{"formula": "Sr2Ho3Se6", "sg": "C2/m", "xc": "r2SCAN+rVV10", "remark": "4f moments left out", "total spin moment [μB per formula unit]": 0.00}
{"formula": "Ba4HgO16Sn11", "sg": "No. 6", "xc": "r2SCANh", "total spin moment [μB per formula unit]": 0.00}